monoclinic Cu₂ZnSnSe₃S in Cm
functional: DFT-LDA
unit cell volume (Z = 2): 348.6 Å³

ZnBiS2Cl in C2/m
functional: HSE06 hybrid DFT
unit cell volume: 439.2 Å³
number of atoms in the cell: 20

orthorhombic Co₂RhSn₃ in Cmmm
functional: r2SCAN meta-GGA
cell volume V (Z = 2): 216.4 Å³

CaPdCuZn in R3m
functional: SOGGA
conventional cell volume (hexagonal axes): 226.6 Å³
number of formula units Z: 3